compound; symmetry; theory; remark; result
K2PaNbO6; P4mm; r²SCAN; -; cell volume (10 atoms) 149.0 Å³
gamma-copper monoiodide; -; RPBE; -; "cell volume 237.7 Å³; number of formula units Z 4; volume per atom 29.71 Å³"
ThFe2Si2C; P4/mmm; r²SCAN; -; "cell volume 84.00 Å³; number of atoms in the cell 6"
PbSn2BrF5; Cm; r2SCAN+rVV10; -; "cell volume (Z = 2) 330.1 Å³; volume per atom 18.34 Å³"
ScInO3; P63/mmc; GGA-PBEsol; -; cell volume (10 atoms) 128.8 Å³
Nb3Si2; P4/mbm; HSE; -; "cell volume (10 atoms) 157.0 Å³; volume per atom 15.70 Å³"
LiSrGaN2; P21/c; r²SCAN; -; "cell volume 261.6 Å³; number of formula units Z 4"
AgCuSc2Se4; I-42m; r2SCAN+D3(BJ)-ATM; -; "cell volume 406.8 Å³; number of formula units Z 2; volume per atom 25.42 Å³"
TlSeH; P21/m; r²SCAN; -; "cell volume 294.8 Å³; number of formula units Z 4"
Sr2HfZrO6; Pm; GGA-PBEsol; -; "cell volume 182.5 Å³; number of formula units Z 1"
InSr2NbO6; P4/mmm; SevenNet-0 (machine-learned potential); -; cell volume (Z = 1) 142.6 Å³
Zn2Si; P-3m1; GGA-PBEsol; -; cell volume (3 atoms) 42.87 Å³
Th2ZrO6; P-3m1; r²SCAN; -; cell volume (9 atoms) 121.0 Å³
CsScSeS; R3m; r2SCAN+rVV10; -; cell volume (hexagonal axes, 12 atoms) 324.7 Å³
SrCaAu2As2; Pmma; r²SCAN; -; "cell volume 283.4 Å³; number of formula units Z 2"
La2WO5(O2); P212121; r2SCAN+rVV10; -; cell volume (Z = 4) 507.6 Å³
LiScTe2; P-3m1; DFT-LDA; -; cell volume (Z = 1) 95.17 Å³
Sr2AgPI2; P-3m1; r2SCAN+rVV10; -; cell volume (Z = 2) 394.7 Å³
Ag2In3Al3; R32; HSE; doubtful: it relaxed to a cell whose proportions differ from the given one's by over 8%; "cell volume (hexagonal axes) 496.1 Å³; number of formula units Z 3"
NbHfO4; Cmmm; GGA-PBE; -; "cell volume 148.7 Å³; number of atoms in the cell 12"
wurtzite indium monoarsenide; P63mc; r²SCAN; -; cell volume (4 atoms) 113.9 Å³
RhRuTcO6; P42nm; r²SCAN; -; cell volume (Z = 2) 191.2 Å³
ordered In0.4Al0.6P0.2As0.8; Cm; GGA-PBE; -; "cell volume 503.5 Å³; number of atoms in the cell 20"
Mg3N2; R-3c; r²SCAN; -; "cell volume (hexagonal axes) 358.7 Å³; number of formula units Z 6"
UAu2; P6/mmm; PET-OMat-S (machine-learned potential); not the ground state; cell volume (3 atoms) 61.98 Å³
TiWN; P4/nmm; GGA-PBEsol; -; "cell volume (6 atoms) 70.24 Å³; volume per atom 11.71 Å³"
W2MoSnC4; P3m1; r2SCAN+rVV10; -; "cell volume 104.9 Å³; number of atoms in the cell 8"
CsFe2Bi2; I4/mmm; GGA-PBEsol; -; cell volume (Z = 2) 252.4 Å³
TiZrSnSe6; P312; r2SCAN+rVV10; -; cell volume (9 atoms) 225.8 Å³
cadmium aluminum sulfide (CdAl2S4); R-3m; r2SCAN+D3(BJ); -; "cell volume (hexagonal axes, 21 atoms) 446.6 Å³; volume per atom 21.27 Å³"
SrMgC4; C2/m; PET-OMat-S (machine-learned potential); -; cell volume (Z = 4) 374.7 Å³
Hf9Re4Fe; P63/mmc; GGA-PBE; -; "cell volume 536.8 Å³; number of formula units Z 2"